First-principles data

compound, symmetry, functional, remark, spin moment of Ti [μB]
CdI2-type TiCl2, P-3m1, r2SCAN+U+rVV10, it relaxed far from the starting structure, 1.54